Simulation summary

| compound | symmetry | system | theory | result |
|---|---|---|---|---|
| monoclinic AgScF4 | P21/c | p-type carriers | HSE06 + spin-orbit coupling | maximum S²σ/τ at room temperature 6.1 ×10¹⁰ W/(m K² s); maximum S²σ/τ at 600 K 11 ×10¹⁰ W/(m K² s); maximum S²σ/τ at 900 K 11 ×10¹⁰ W/(m K² s) |
| B2 PdBe | - | - | r²SCAN | reflectance at 450 nm 45 %; reflectance at 550 nm 52 %; reflectance at 633 nm 61 %; reflectance at 650 nm 63 % |
| MgMnCu2S4 | I-42m | (100) surface, 8.0 Å film | PBEsol | E_vac − E_CBM 4.55 eV |
| rhombohedral ordered ZnSe0.75S0.25 | R3m | antisite S on the Zn sublattice, 3a (0, 0, 0), allowed μi giving the lowest defect ΔHf | r2SCAN with HSE06 band edges | energy of defect formation with the Fermi level at the gap centre 2.52 eV |
| trigonal RbInCrBr6 | P312 | - | r2SCAN+U+rVV10 | heat of formation -1.11 eV atom⁻¹ |
| tetragonal LaMgPdSn2 | I-4m2 | - | r²SCAN | minimum Mg–Sn interatomic distance 2.75 angstrom; minimum Pd–Sn interatomic distance 2.75 angstrom; minimum La–Sn interatomic distance 3.46 angstrom |
| double perovskite Ba2DySbO6 | - | 121Sb Mössbauer spectroscopy | r²SCAN | Sb isomer shift δ (vs. InSb) 8.40 mm/s; Mössbauer quadrupole coupling of antimony 0.00 mm/s |
| trigonal Na14Mg2Te9 | P-3 | Ca incorporated on the Na sublattice, at (0.02, 0.35, 0.09), Wyckoff 6g, synthesis conditions most conducive to this defect | r2SCAN+rVV10 with HSE06 band edges | ΔEf(q = +1) with the Fermi energy at the VBM -1.38 eV; ΔEf(q = 0) with the Fermi energy at the VBM 1.58 eV |